* Ni₂HfGeO₆ in R3, No. 146: r2SCAN+U conduction-band density-of-states effective mass 13 m_0, effective density of states at the conduction band edge at 300 K 1.1e+21 cm⁻³, energy separation to the next conduction band of the same spin 0.03 eV, separation between Ec↑ and Ec↓ 0.15 eV, effective hole mass 5.3 m_0, valence band DOS mass 11 m_0